Formula  Symmetry  Functional  Remark  net magnetic moment per f.u. [μB]
PrNiRhAs2  P4/nmm  r2SCAN  4f moments left out; the magnetic order is undecided  0.00
Sc₄Ni₂Pd  R3̄m, no. 166  r2SCAN  -  0.2
Hf₂Cu₃Ga  R3̄m, no. 166  PBEsol  another spin order may be lower  1.43
BaNi₆P₂  P4/mmm, no. 123  r2SCAN  -  1.8
NaSrCd₂F₈  Pmmm, no. 47  r2SCAN  -  1.00
rocksalt VO  -  revPBE+D3  in its own antiferromagnetic order  0.00
Bi₂Nb₉O₇  I4mm, no. 107  r2SCAN  the magnetic order is undecided  0.46
CsNiBr₃  P6₃/mmc, no. 194  r2SCAN  other calculations of this phase find no net moment  2.0
Ag4P3  C2/m  r2SCAN+rVV10  -  0.00
TlAs  P6₃mc, no. 186  r2SCAN  -  0.00
FeAl₄  C2/c, no. 15  r2SCAN  -  0.99
NdAlGe₂O₇  P2₁/c, no. 14  HSE06  4f moments left out  0.00
C₁₆H₂₄Cl₄CuN₂  C2, no. 5  N12  -  1.00
NaFeTi₂F₁₁  C2/m, no. 12  PBE+U  another spin order may be lower  4.00
Fe₃Co₆InAl₂  Immm, no. 71  PBEsol  another spin order may be lower  14.97
Zr₃Mn₇Fe₂  R3̄m, no. 166  r2SCAN  -  9.63
Al₃SbP₂  P4̄2₁m, no. 113  r2SCAN+rVV10  -  0.00
MgNi₂Si₂  I4/mmm, no. 139  r2SCAN  -  0.00
WFe₂Al  Fm3̄m, no. 225  PBE  not the ground state  0.89
Mn₃Fe₃Sn₂  P6̄m2, no. 187  PBEsol  another spin order may be lower  11.10
CrCu₇  Fm3̄m, no. 225  MVS  -  4.27
Y₈Co₂Zn₇  P2/m, no. 10  r2SCAN  -  1.12
Cu3Mg(OH)6Cl2  P-3m1  optB86b-vdW  -  3.00
Sc2In  P63/mmc  r2SCAN  the magnetic order is undecided  0.94